Simulation summary

HfAuAl (space group No. 194) by r2SCAN+rVV10 => field gradient Vzz at Al 3.80 10²¹ V/m², asymmetry η of the gradient at Al 0.00, frequency of ²⁷Al's highest NQR line 4.05 MHz